Simulation summary

C1 Nb4 Te5 (C2/m, monoclinic) by r2SCAN -> worst-axis resistivity scaling figure of merit ρ0 × λ 57.9 ×10⁻¹⁶ Ω m²
Cr4 P3 (C2/m, monoclinic) by r2SCAN -> worst-axis resistivity scaling figure of merit ρ0 × λ 47.2 ×10⁻¹⁶ Ω m²
Al3 Ir1 (Cmcm, orthorhombic) by r2SCAN -> worst-axis resistivity scaling figure of merit ρ0 × λ 38.1 ×10⁻¹⁶ Ω m²
Co2 Y2 Zr1 (Immm, orthorhombic) by r2SCAN -> worst-axis resistivity scaling figure of merit ρ0 × λ 44.2 ×10⁻¹⁶ Ω m²
B4 Ca1 Zr1 (P6/mmm, hexagonal) by r2SCAN -> worst-axis resistivity scaling figure of merit ρ0 × λ 20.3 ×10⁻¹⁶ Ω m²
S5 Sc6 Zn1 (C2/m, monoclinic) by r2SCAN -> worst-axis resistivity scaling figure of merit ρ0 × λ 25.0 ×10⁻¹⁶ Ω m²
SrMgGa3 (Cmcm) by r2SCAN -> worst-axis resistivity scaling figure of merit ρ0 × λ 36.7 ×10⁻¹⁶ Ω m²
S6 Sr1 Y5 (C2/m, monoclinic) by r2SCAN -> worst-axis resistivity scaling figure of merit ρ0 × λ 18.1 ×10⁻¹⁶ Ω m²
Co1 Ni2 (P21/m, monoclinic) by r2SCAN -> worst-axis resistivity scaling figure of merit ρ0 × λ 7.95 ×10⁻¹⁶ Ω m², transport spin polarization 52 %
Ba2 Ge1 In3 Zn4 (P-4m2, tetragonal) by r2SCAN -> worst-axis resistivity scaling figure of merit ρ0 × λ 36.5 ×10⁻¹⁶ Ω m²
B6 Fe2 Sc1 (Immm, orthorhombic) by r2SCAN -> worst-axis resistivity scaling figure of merit ρ0 × λ 34.7 ×10⁻¹⁶ Ω m²
C1 Ge1 Sn1 Y4 (Cmcm, orthorhombic) by r2SCAN -> worst-axis resistivity scaling figure of merit ρ0 × λ 159 ×10⁻¹⁶ Ω m²
N1 S2 Ti6 (C2/m, monoclinic) by r2SCAN -> worst-axis resistivity scaling figure of merit ρ0 × λ 23.9 ×10⁻¹⁶ Ω m²
TiVMnN (I4mm) by r2SCAN -> worst-axis resistivity scaling figure of merit ρ0 × λ 25.3 ×10⁻¹⁶ Ω m², transport spin polarization 10 %
Ag2 Al6 Ca3 In1 (R-3m, rhombohedral) by r2SCAN -> worst-axis resistivity scaling figure of merit ρ0 × λ 25.9 ×10⁻¹⁶ Ω m²
Al6 Cu1 La2 Si4 (R-3m, rhombohedral) by r2SCAN -> worst-axis resistivity scaling figure of merit ρ0 × λ 102 ×10⁻¹⁶ Ω m²